Calculated properties

vdW-DF2 gives B2Co3Lu [#191] a volume of the unit cell of 67.56 Å³ and a number of atoms in the cell of 6.